Calculated properties

formula  symmetry  system  expt.  method  remark  result
Zn2SiO4 phase II  -  -  Zn2SiO4 (willemite, R-3): band gap 5.4 eV  hybrid DFT (HSE06)  -  calculated direct band gap 4.814 eV
Mn7C3  Pnma  neutral C vacancy (V_C), 8d site (0.05, 0.03, 0.86), C-rich conditions  -  DFT (r2SCAN)  -  E_f (unrelaxed) 0.65 eV; net moment change 0.3 μ_B
ZnTl4Cl6  Cc  -  -  r²SCAN+rVV10  -  ⟨V_Bader⟩(Tl) 30.8 Å³; ⟨V_Bader⟩(Zn) 11.6 Å³; ⟨V_Bader⟩(Cl) 30.0 Å³
Fe3PtNi4  C2/m  -  -  DFT (PBEsol)  -  shortest Fe–X distance (X in the first shell) 2.453 Å; distance from iron to the furthest atom in its first coordination sphere 2.651 Å
Al6VZr  P4/mmm  -  -  DFT (r2SCAN)  -  density of states at the Fermi level 0.26 per eV per atom
LaIrAl  Pnma  -  -  DFT (r2SCAN)  -  Drude plasma frequency 3.55 eV; square root of the mean-square Fermi velocity 4.04 ×10⁵ m/s; ρλ 17.2 ×10⁻¹⁶ Ω m²; minimum unscreened plasma frequency 2.51 eV; ωp,max 4.30 eV; ρλ along the most favorable axis 11.8 ×10⁻¹⁶ Ω m²
RhNiCa2O6  P21/c  -  -  r²SCAN+U  -  mean net atomic charge of Ca from Bader analysis 1.61 e; mean net atomic charge of Ni from Bader analysis 1.40 e; mean net atomic charge of Rh from Bader analysis 1.93 e; mean net atomic charge of O from Bader analysis -1.09 e
MgY2C  P63/mmc  -  -  DFT (r2SCAN)  metallic, and in good metals electrons carry most of the heat  ratio of bulk to shear moduli (K/G) 1.87; longitudinal acoustic velocity 4.99 km s⁻¹; S-wave velocity VS 2.79 km s⁻¹; mean sound velocity vm 3.11 km s⁻¹; characteristic Debye temperature Θ 321 K; κL,min 0.71 W/m·K
YSrNaH6  P3  -  -  hybrid DFT (HSE06)  -  calculated bandgap energy 4.06 eV
InCuHf4N2  P-6m2  -  -  DFT (r2SCAN)  -  calculated bandgap energy 0.00 eV
ReK2OCl5  Pnma  (100) facet, top layer a half-occupied layer of Cl, then Cl, from the bulk band edges  -  hybrid DFT (HSE06)  -  conduction band minimum below the vacuum level 4.12 eV
monolayer GaTe on Y(0001)  -  -  -  r²SCAN+rVV10 with HSE06 band edges  the sheet didn't stay whole; this method failed a lab check: a barrier's change between two contacts, against spectra  n-type Schottky barrier 1.01 eV; p-type Schottky barrier 1.12 eV
FeSn3P6O24  R3  -  -  r²SCAN+U  -  Curie point Tc 27 K; mean-field critical temperature 34 K; asymptotic Curie temperature 34 K; total magnon bandwidth W_mag 3.0 meV
BaCaZr2O6  P4/mmm  -  -  DFT (r2SCAN)  -  electron effective mass 0.57 m_e
rock-salt MgO  -  H_i migration, q = -1  -  DFT (r2SCAN)  this method missed its lab check  migration energy Em for 3D transport 0.92 eV
AuLa4GeN  Cmcm  -  -  DFT (r2SCAN)  -  mean net atomic charge of La from Bader analysis 1.45 e; mean net atomic charge of Au from Bader analysis -2.02 e; mean net atomic charge of Ge from Bader analysis -1.96 e; mean net atomic charge of N from Bader analysis -1.82 e
BeMg3S4  P-43m  -  -  PET-MAD-S 1.6 (machine-learned potential)  -  wavenumber of the lowest-lying optical phonon at the Brillouin zone centre (negative if imaginary) 132.8 1/cm
CdSbS2Br  C2/m  (101) facet, top layer S, then S and Br, from the bulk band edges  -  DFT (r2SCAN)  -  conduction band minimum below the vacuum level 4.51 eV
PbSr7S8  Fm-3m  -  -  r²SCAN+rVV10  -  shear elastic modulus 35 GPa; elastic modulus 87 GPa
TcCs2F6  P-3m1  (10-10) facet, top layer Cs, then F  -  DFT (r2SCAN)  -  offset of occupied surface levels above the VB edge 0.11 eV; mean in-plane tensile surface stress 0.3 N/m
TiMoAs  P-62m  -  -  DFT (r2SCAN)  -  mean net atomic charge of Ti from Bader analysis 1.33 e; mean net atomic charge of Mo from Bader analysis -0.06 e; mean net atomic charge of As from Bader analysis -1.27 e
In5Rh2Ti4  P2/m  -  -  DFT (r2SCAN)  -  formation energy from the elements -0.45 eV/atom
orthorhombic YAlO3(110) with a cubic YMg(111) overlayer, coincidence cell 3  -  -  -  r²SCAN+rVV10  -  shortest nearest-neighbor distance across the interface 2.00 Å; interface dipole potential 0.581 eV
cubic SnTe(100) with a tetragonal HfO2(001) overlayer, coincidence cell 2  -  -  -  r²SCAN+rVV10  -  work of separation 0.356 J m-2; shortest nearest-neighbor distance across the interface 2.76 Å; interface dipole potential 0.143 eV